{"compound": "Ti2Ga", "space_group": "P63/mmc", "method": "B3LYP", "magnetic moment [μB per formula unit]": 1.0}
{"compound": "monoclinic Co2Ir3W", "space_group": "C2/m, no. 12", "method": "PBEsol", "remark": "doubtful; another spin order may be lower", "total magnetic moment per formula unit [μB]": 2.17}